| formula | space group | theory | result |
|---|---|---|---|
| PbPaCl6 | P-31c | r2SCAN+rVV10 | calculated direct band gap 1.17 eV; calculated band gap including spin-orbit coupling 0.81 eV |
| trigonal NaHgRhF6 | P-31c | hybrid DFT (HSE06) | calculated direct band gap 3.40 eV; calculated band gap including spin-orbit coupling 3.26 eV; calculated direct gap E_g,dir with spin-orbit coupling included 3.30 eV |